Simulation summary

[r2SCAN+U] LiCoSbO4 [P2_1/m]: unit cell volume = 167.4 Å³, number of formula units Z = 2
[r²SCAN] intermetallic Zr3Cu4Zn [Im-3m]: unit cell volume = 261.6 Å³, number of formula units Z = 2
[PET-MAD-S 1.6 (machine-learned potential)] InGaAlB2Sb5 [Cm]: unit cell volume = 503.3 Å³, number of formula units Z = 2
[PET-OMAD-S (machine-learned potential)] Sn3SeTe2 [P-3m1]: unit cell volume (6 atoms) = 176.0 Å³
[PBEsol] SrCa2Te3 [C2/c]: unit cell volume (Z = 4) = 789.5 Å³
[r²SCAN] Ag2AlBTe3Se [P1]: unit cell volume (Z = 1) = 207.9 Å³
[r²SCAN] Na2Mn(SO4)F2 [P-1]: unit cell volume = 242.4 Å³, number of formula units Z = 2
[LDA] ordered HgS0.6Se0.4 [R3m]: unit cell volume (hexagonal axes) = 783.1 Å³, number of atoms in the cell = 30
[Stillinger-Weber (force field)] zinc-blende CdTe [F-43m]: unit cell volume = 275.4 Å³, number of atoms in the cell = 8
[MACE-MPA-0 (machine-learned potential)] Fe2AsI [P-6m2]: unit cell volume = 77.05 Å³, number of atoms in the cell = 4, volume per atom = 19.26 Å³
[MACE-MPA-0+D3(BJ) (machine-learned potential)] ordered Ta0.25Nb0.75P [Pmm2]: unit cell volume = 120.4 Å³, number of atoms in the cell = 8
[PBEsol] K4Na2AsP [P-6m2]: unit cell volume = 246.0 Å³, number of formula units Z = 1
[rSCAN] MoSi3C4 [P3m1]: unit cell volume = 87.35 Å³, number of atoms in the cell = 8, volume per atom = 10.92 Å³
[HSE06] rubidium hafnium sulfide (Rb4HfS4) [I-42m]: unit cell volume = 827.4 Å³, number of formula units Z = 2
[PBE+D3(BJ)] gallium sulfide (GaS) [P-6m2]: unit cell volume (Z = 4) = 171.1 Å³, volume per atom = 21.39 Å³
[r2SCAN+rVV10] ordered Si0.5Sn0.25Ge0.25 [P31m]: unit cell volume = 286.5 Å³, number of atoms in the cell = 12, volume per atom = 23.87 Å³
[r²SCAN] Ca2BeSbBi [Cmc2_1]: unit cell volume (Z = 4) = 547.6 Å³
[r²SCAN] intermetallic Ca4Au3Sn [R-3m]: unit cell volume (hexagonal axes, Z = 3) = 591.4 Å³
[r²SCAN] Cs2HgB9Se9 [P-1]: unit cell volume = 1089 Å³, number of formula units Z = 2
[HISS] intermetallic Sc3CoNiZn [I4/mmm] (remark: doubtful: the cells may be in different spin or electronic states, so their differences needn't come from the stated change): unit cell volume (Z = 4) = 391.1 Å³
[LDA] hafnium platinum sulfide (HfPtS4) [P2/m]: unit cell volume = 113.5 Å³, number of formula units Z = 1, volume per atom = 18.92 Å³
[r2SCAN+rVV10] vanadium boride (VB2) [P6_3/mmc]: unit cell volume = 99.00 Å³, number of formula units Z = 4
[PBEsol] intermetallic FrNa2Bi [Pmmn]: unit cell volume (8 atoms) = 325.9 Å³
[r²SCAN] Li2Si2O5·10H2O [C2]: unit cell volume = 599.0 Å³, number of formula units Z = 2
[SevenNet-l3i5 (machine-learned potential)] barium yttrium oxide (Ba7Y3O2) [Cmmm]: unit cell volume (24 atoms) = 986.6 Å³, volume per atom = 41.11 Å³
[PBEsol] Sc4AlGaN6 [Cmmm]: unit cell volume = 253.1 Å³, number of formula units Z = 2
[r²SCAN] zinc copper aluminum oxide (ZnCuAl4O8) [F-43m]: unit cell volume = 527.1 Å³, number of formula units Z = 4
[HSE06] LiGeS [P-3m1]: unit cell volume (Z = 2) = 121.0 Å³, volume per atom = 20.17 Å³
[r²SCAN] In4PAs2Sb [Cmmm]: unit cell volume = 378.8 Å³, number of formula units Z = 2
[r2SCAN+D3] potassium bismuth oxide (K3Bi3O8) [Pm]: unit cell volume = 230.0 Å³, number of formula units Z = 1
[PBE] intermetallic TiAuSn [F-43m]: unit cell volume = 260.3 Å³, number of atoms in the cell = 12
[r2SCAN+rVV10] intermetallic CaIn5Bi2 [Pbam]: unit cell volume (16 atoms) = 443.2 Å³, volume per atom = 27.70 Å³